First-principles data

We ran r2SCAN+rVV10 on GdIBr (R3m, no. 160) and found that its unit cell volume (hexagonal axes) is 297.7 Å³, its number of formula units Z is 3 and its volume per atom is 33.08 Å³.

We ran r2SCAN+rVV10 on VSBr (P2$_{1}$/m, no. 11) and found that its cell volume (Z = 2) is 132.0 Å³ and its volume per atom is 22.00 Å³.